formula & space group & method & density of states at the Fermi level [per eV per atom] \\
\hline
ThCo2SiC & Cmcm & r²SCAN & 0.55 \\
Ir₂Ni₂P₃Y₂ & I-4m2, #119 & r²SCAN & 0.41 \\
YPd2Al5 & Immm & r²SCAN & 0.25 \\
AlVW₂ & P4₂/mmc, #131 & r²SCAN & 0.39 \\